Simulation summary

HSE06 hybrid DFT gives MnCu3Al4 (1 1 0) (P4/mmm) (8.2 Å slab) a net moment of 0.44 μB/atom.
r2SCAN meta-GGA predicts that GdAlO3 (R-3c) has a net moment of 0.00 μB/atom.
r2SCAN meta-GGA predicts that Cu3CrTe2S2 (Cmm2) has a net moment of 0.00 μB/atom.
r2SCAN meta-GGA gives Y2MnRh3Ge4 (P-4m2) a net moment of 0.00 μB/atom.